First-principles data

1. LaMg3Bi3 (R-3), C on Bi's site: r2SCAN+rVV10 with HSE06 band edges (0/−1) acceptor level above the valence band 0.01 eV, (0/−1) acceptor level below the conduction band 1.03 eV
2. CsTmZnTe3 (Cmcm, orthorhombic), Li_Zn defect: HSE06 (remark: 4f levels left out) (0/−1) acceptor level above the valence band 0.05 eV, (0/−1) acceptor level below the conduction band 2.04 eV